With r2SCAN, we obtain for Hf2Al5 (space group Cmcm) a magnetic moment of 0.00 μB per formula unit.
With LDA, we obtain for MnFeCo3Ni2Pd (space group P-1) (remark: another spin order may be lower) a magnetic moment of 10.82 μB per formula unit.
Calculations on NbRu2Al6 (space group Fmmm) with PBEsol (remark: another spin order may be lower) yield a magnetic moment of 0.59 μB per formula unit.
Calculations on NaBi2H2I (space group P-3m1) with LDA yield a magnetic moment of 0.00 μB per formula unit.
Calculations on Tb2In3Pb3 (space group P4mm) with r2SCAN+rVV10 (remark: 4f moments left out) yield a magnetic moment of 0.00 μB per formula unit.
Calculations on Ni2(AsO4)F (space group Cc) with r2SCAN+U yield a magnetic moment of 0.00 μB per formula unit.
With r2SCAN+rVV10, we obtain for KCrSnTe3 (space group P21/m) a magnetic moment of 0.00 μB per formula unit.
Calculations on HfV2O6 (space group C2/m) with HISS (remark: other calculations of this phase find no net moment) yield a magnetic moment of 2.00 μB per formula unit.
With PBE, we obtain for LaMn2B6 (space group Immm) a magnetic moment of 0.00 μB per formula unit.
Calculations on W3N5H3 (space group R3m) with HSE06 yield a magnetic moment of 0.00 μB per formula unit.
With r2SCAN+rVV10, we obtain for K2TeI2Cl4 (space group I4/m) a magnetic moment of 0.00 μB per formula unit.
With r2SCAN, we obtain for NbWCo2 (space group Cmmm) a magnetic moment of 0.00 μB per formula unit.